CsMg4PAs2 in P4/mmm by r²SCAN+SOC => cell volume V (8 atoms) 210.8 Å³, volume per atom 26.36 Å³